Ca₂GeO₄ [Pnma], conduction-band electrons
functional: HSE06 + spin-orbit coupling
Seebeck coefficient at 600 K (doping 1e+18 per cm³): -483 μV/K
Seebeck coefficient at 600 K (doping 1e+19 per cm³): -288 μV/K
Seebeck coefficient at 600 K (doping 1e+20 per cm³): -118 μV/K

Na₃H₅Se₄O₁₆ [P1̄], holes in the valence band
functional: r²SCAN + spin-orbit coupling
remark: The holes are so heavy that they may hop rather than move in bands, which the calculation assumes
Seebeck coefficient at 600 K (doping 1e+18 per cm³): 854 μV/K
Seebeck coefficient at 600 K (doping 1e+19 per cm³): 655 μV/K
Seebeck coefficient at 600 K (doping 1e+20 per cm³): 457 μV/K
Seebeck coefficient at 600 K (doping 1e+21 per cm³): 258 μV/K

CaP₂N₄ [Cc], holes in the valence band
functional: HSE06 + spin-orbit coupling
Seebeck coefficient at 600 K (doping 1e+18 per cm³): 706 μV/K
Seebeck coefficient at 600 K (doping 1e+19 per cm³): 508 μV/K
Seebeck coefficient at 600 K (doping 1e+20 per cm³): 312 μV/K
Seebeck coefficient at 600 K (doping 1e+21 per cm³): 128 μV/K

SrAg₂Se₂ [P3̄m1], conduction-band electrons
functional: r²SCAN + spin-orbit coupling
Seebeck coefficient at 600 K (doping 1e+18 per cm³): -339 μV/K
Seebeck coefficient at 600 K (doping 1e+19 per cm³): -160 μV/K
Seebeck coefficient at 600 K (doping 1e+20 per cm³): -52 μV/K

Ba2SnOF6 [Cc], electrons
functional: HSE06 + spin-orbit coupling
Seebeck coefficient at 600 K (doping 1e+18 per cm³): -532 μV/K
Seebeck coefficient at 600 K (doping 1e+19 per cm³): -335 μV/K
Seebeck coefficient at 600 K (doping 1e+20 per cm³): -154 μV/K
Seebeck coefficient at 600 K (doping 1e+21 per cm³): -46 μV/K

Lu₂Si₂O₇ [C2/m], holes in the valence band
functional: r²SCAN + spin-orbit coupling
Seebeck coefficient at 600 K (doping 1e+18 per cm³): 825 μV/K
Seebeck coefficient at 600 K (doping 1e+19 per cm³): 626 μV/K
Seebeck coefficient at 600 K (doping 1e+20 per cm³): 429 μV/K
Seebeck coefficient at 600 K (doping 1e+21 per cm³): 236 μV/K

Sn₂TeS₆ [P3̄1m], conduction-band electrons
functional: r²SCAN + spin-orbit coupling
remark: The undoped crystal's own electrons and holes change the coefficient by 10 μV/K or more up to 10¹⁸ per cm³ at 900 K, and the second set's often at heavier doping and lower temperature too. Those values hang on the gap, and on giving electrons and holes the same relaxation time. r2SCAN usually makes a gap too narrow. HSE06 gives these bands a gap of 1.36 eV
Seebeck coefficient at 600 K (doping 1e+18 per cm³): -670 μV/K
Seebeck coefficient at 600 K (doping 1e+19 per cm³): -473 μV/K
Seebeck coefficient at 600 K (doping 1e+20 per cm³): -280 μV/K
Seebeck coefficient at 600 K (doping 1e+21 per cm³): -116 μV/K

marcasite-type CoSb₂, conduction-band electrons
functional: HSE06 + spin-orbit coupling
Seebeck coefficient at 600 K (doping 1e+18 per cm³): 0 μV/K
Seebeck coefficient at 600 K (doping 1e+19 per cm³): 0 μV/K
Seebeck coefficient at 600 K (doping 1e+20 per cm³): 0 μV/K
Seebeck coefficient at 600 K (doping 1e+21 per cm³): -2 μV/K

orthorhombic BaPbO₃, conduction-band electrons
functional: HSE06 + spin-orbit coupling
Seebeck coefficient at 600 K (doping 1e+18 per cm³): -298 μV/K
Seebeck coefficient at 600 K (doping 1e+19 per cm³): -245 μV/K
Seebeck coefficient at 600 K (doping 1e+20 per cm³): -88 μV/K

Sr₂LaNbO₆ [P2₁/c], conduction-band electrons
functional: r²SCAN + spin-orbit coupling
Seebeck coefficient at 600 K (doping 1e+18 per cm³): -674 μV/K
Seebeck coefficient at 600 K (doping 1e+19 per cm³): -477 μV/K
Seebeck coefficient at 600 K (doping 1e+20 per cm³): -293 μV/K
Seebeck coefficient at 600 K (doping 1e+21 per cm³): -147 μV/K

Sr5P4 [Cmce], electrons
functional: r²SCAN + spin-orbit coupling
remark: The undoped crystal's own electrons and holes change the coefficient by 10 μV/K or more up to 10¹⁸ per cm³ at 900 K, and the second set's often at heavier doping and lower temperature too. Those values hang on the gap, and on giving electrons and holes the same relaxation time. r2SCAN usually makes a gap too narrow. HSE06 gives these bands a gap of 1.49 eV
Seebeck coefficient at 600 K (doping 1e+18 per cm³): -763 μV/K
Seebeck coefficient at 600 K (doping 1e+19 per cm³): -565 μV/K
Seebeck coefficient at 600 K (doping 1e+20 per cm³): -367 μV/K
Seebeck coefficient at 600 K (doping 1e+21 per cm³): -166 μV/K

α-Na₂UO₄, holes in the valence band
functional: r²SCAN + spin-orbit coupling
Seebeck coefficient at 600 K (doping 1e+18 per cm³): 747 μV/K
Seebeck coefficient at 600 K (doping 1e+19 per cm³): 548 μV/K
Seebeck coefficient at 600 K (doping 1e+20 per cm³): 351 μV/K
Seebeck coefficient at 600 K (doping 1e+21 per cm³): 166 μV/K

Ba₂MgP₂ [Ibam], holes in the valence band
functional: HSE06 + spin-orbit coupling
Seebeck coefficient at 600 K (doping 1e+18 per cm³): 590 μV/K
Seebeck coefficient at 600 K (doping 1e+19 per cm³): 396 μV/K
Seebeck coefficient at 600 K (doping 1e+20 per cm³): 229 μV/K
Seebeck coefficient at 600 K (doping 1e+21 per cm³): 103 μV/K

Ba₄P₂O [Cmce], conduction-band electrons
functional: r²SCAN + spin-orbit coupling
Seebeck coefficient at 600 K (doping 1e+18 per cm³): -508 μV/K
Seebeck coefficient at 600 K (doping 1e+19 per cm³): -312 μV/K
Seebeck coefficient at 600 K (doping 1e+20 per cm³): -135 μV/K
Seebeck coefficient at 600 K (doping 1e+21 per cm³): -55 μV/K

Cs₂TlBiF₆ [Fm3̄m], holes in the valence band
functional: HSE06 + spin-orbit coupling
Seebeck coefficient at 600 K (doping 1e+18 per cm³): 459 μV/K
Seebeck coefficient at 600 K (doping 1e+19 per cm³): 265 μV/K
Seebeck coefficient at 600 K (doping 1e+20 per cm³): 103 μV/K

RhF₃ [R3̄c], holes in the valence band
functional: HSE06 + spin-orbit coupling
Seebeck coefficient at 600 K (doping 1e+18 per cm³): 844 μV/K
Seebeck coefficient at 600 K (doping 1e+19 per cm³): 646 μV/K
Seebeck coefficient at 600 K (doping 1e+20 per cm³): 449 μV/K
Seebeck coefficient at 600 K (doping 1e+21 per cm³): 257 μV/K

GaC4N2H4Cl3 [C2/c], electrons
functional: r²SCAN + spin-orbit coupling
Seebeck coefficient at 600 K (doping 1e+18 per cm³): -738 μV/K
Seebeck coefficient at 600 K (doping 1e+19 per cm³): -540 μV/K
Seebeck coefficient at 600 K (doping 1e+20 per cm³): -341 μV/K
Seebeck coefficient at 600 K (doping 1e+21 per cm³): -141 μV/K

Tb₂O₂Te [I4/mmm], holes in the valence band
functional: HSE06
Seebeck coefficient at 600 K (doping 1e+18 per cm³): 683 μV/K
Seebeck coefficient at 600 K (doping 1e+19 per cm³): 485 μV/K
Seebeck coefficient at 600 K (doping 1e+20 per cm³): 287 μV/K
Seebeck coefficient at 600 K (doping 1e+21 per cm³): 103 μV/K

rock-salt SnTe [Fm-3m], holes
functional: HSE06 + spin-orbit coupling
Seebeck coefficient at 600 K (doping 1e+18 per cm³): 94 μV/K
Seebeck coefficient at 600 K (doping 1e+19 per cm³): 158 μV/K
Seebeck coefficient at 600 K (doping 1e+20 per cm³): 133 μV/K

Cu2ZnSnSeS3 [P1], electrons
functional: r²SCAN + spin-orbit coupling
remark: The undoped crystal's own electrons and holes change the coefficient by 10 μV/K or more up to 10¹⁸ per cm³ at 600 K and up to 10¹⁹ at 900 K, and the second set's often at heavier doping and lower temperature too. Those values hang on the gap, and on giving electrons and holes the same relaxation time. r2SCAN usually makes a gap too narrow. HSE06 gives these bands a gap of 1.16 eV
Seebeck coefficient at 600 K (doping 1e+18 per cm³): -269 μV/K
Seebeck coefficient at 600 K (doping 1e+19 per cm³): -151 μV/K
Seebeck coefficient at 600 K (doping 1e+20 per cm³): -94 μV/K

D022 VAl₃, holes in the valence band
functional: r²SCAN + spin-orbit coupling
remark: The undoped crystal's own electrons and holes change the coefficient by 10 μV/K or more up to 10²¹ per cm³ at 300 K, up to 10²¹ at 600 K and up to 10²¹ at 900 K, and the second set's often at heavier doping and lower temperature too. Those values hang on the overlap, and on giving electrons and holes the same relaxation time. HSE06 gives these bands no gap
Seebeck coefficient at 600 K (doping 1e+18 per cm³): 3 μV/K
Seebeck coefficient at 600 K (doping 1e+19 per cm³): 4 μV/K
Seebeck coefficient at 600 K (doping 1e+20 per cm³): 10 μV/K
Seebeck coefficient at 600 K (doping 1e+21 per cm³): 58 μV/K

GaAl3N4 [Pm], holes
functional: r²SCAN + spin-orbit coupling
Seebeck coefficient at 600 K (doping 1e+18 per cm³): 750 μV/K
Seebeck coefficient at 600 K (doping 1e+19 per cm³): 552 μV/K
Seebeck coefficient at 600 K (doping 1e+20 per cm³): 356 μV/K
Seebeck coefficient at 600 K (doping 1e+21 per cm³): 177 μV/K

YSe2 [P21/c], electrons
functional: HSE06 + spin-orbit coupling
Seebeck coefficient at 600 K (doping 1e+18 per cm³): -325 μV/K
Seebeck coefficient at 600 K (doping 1e+19 per cm³): -269 μV/K
Seebeck coefficient at 600 K (doping 1e+20 per cm³): -97 μV/K

CdS [R3m], conduction-band electrons
functional: HSE06 + spin-orbit coupling
Seebeck coefficient at 600 K (doping 1e+18 per cm³): -362 μV/K
Seebeck coefficient at 600 K (doping 1e+19 per cm³): -177 μV/K
Seebeck coefficient at 600 K (doping 1e+20 per cm³): -56 μV/K

CdBeS₂ [Pmc2₁], conduction-band electrons
functional: r²SCAN + spin-orbit coupling
Seebeck coefficient at 600 K (doping 1e+18 per cm³): -415 μV/K
Seebeck coefficient at 600 K (doping 1e+19 per cm³): -224 μV/K
Seebeck coefficient at 600 K (doping 1e+20 per cm³): -77 μV/K

Sr3Ca2Si2N6 [C2/c], electrons
functional: r²SCAN + spin-orbit coupling
Seebeck coefficient at 600 K (doping 1e+18 per cm³): -486 μV/K
Seebeck coefficient at 600 K (doping 1e+19 per cm³): -291 μV/K
Seebeck coefficient at 600 K (doping 1e+20 per cm³): -120 μV/K

ZnBeSe2 [Cm], holes
functional: r²SCAN + spin-orbit coupling
Seebeck coefficient at 600 K (doping 1e+18 per cm³): 571 μV/K
Seebeck coefficient at 600 K (doping 1e+19 per cm³): 376 μV/K
Seebeck coefficient at 600 K (doping 1e+20 per cm³): 204 μV/K
Seebeck coefficient at 600 K (doping 1e+21 per cm³): 87 μV/K

BaAu₂ [P6/mmm], holes in the valence band
functional: HSE06 + spin-orbit coupling
Seebeck coefficient at 600 K (doping 1e+18 per cm³): -12 μV/K
Seebeck coefficient at 600 K (doping 1e+19 per cm³): -12 μV/K
Seebeck coefficient at 600 K (doping 1e+20 per cm³): -11 μV/K
Seebeck coefficient at 600 K (doping 1e+21 per cm³): -12 μV/K

Pt₂CuAl [P4/mmm], holes in the valence band
functional: r²SCAN + spin-orbit coupling
remark: The undoped crystal's own electrons and holes change the coefficient by 10 μV/K or more up to 10²¹ per cm³ at 300 K, up to 10²¹ at 600 K and up to 10²¹ at 900 K, and the second set's often at heavier doping and lower temperature too. Those values hang on the overlap, and on giving electrons and holes the same relaxation time
Seebeck coefficient at 600 K (doping 1e+18 per cm³): 10 μV/K
Seebeck coefficient at 600 K (doping 1e+19 per cm³): 10 μV/K
Seebeck coefficient at 600 K (doping 1e+20 per cm³): 10 μV/K
Seebeck coefficient at 600 K (doping 1e+21 per cm³): 10 μV/K

Ba₂CuO₂Br [R3̄m], holes in the valence band
functional: r²SCAN + spin-orbit coupling
remark: The holes are so heavy that they may hop rather than move in bands, which the calculation assumes
Seebeck coefficient at 600 K (doping 1e+18 per cm³): 863 μV/K
Seebeck coefficient at 600 K (doping 1e+19 per cm³): 665 μV/K
Seebeck coefficient at 600 K (doping 1e+20 per cm³): 466 μV/K
Seebeck coefficient at 600 K (doping 1e+21 per cm³): 266 μV/K

LiInRh4O8 [F-43m], electrons
functional: HSE06 + spin-orbit coupling
Seebeck coefficient at 600 K (doping 1e+18 per cm³): -601 μV/K
Seebeck coefficient at 600 K (doping 1e+19 per cm³): -404 μV/K
Seebeck coefficient at 600 K (doping 1e+20 per cm³): -213 μV/K
Seebeck coefficient at 600 K (doping 1e+21 per cm³): -71 μV/K

La₃CuGeS₇ [P6₃], conduction-band electrons
functional: r²SCAN + spin-orbit coupling
Seebeck coefficient at 600 K (doping 1e+18 per cm³): -665 μV/K
Seebeck coefficient at 600 K (doping 1e+19 per cm³): -468 μV/K
Seebeck coefficient at 600 K (doping 1e+20 per cm³): -274 μV/K
Seebeck coefficient at 600 K (doping 1e+21 per cm³): -96 μV/K